First-principles data

1. KCu4P2 (P63/mmc): r²SCAN+rVV10 difference between the highest and the lowest plasma frequency 4.79 eV
2. LaCu$_4$PO (#63): r²SCAN+rVV10 difference between the highest and the lowest plasma frequency 4.42 eV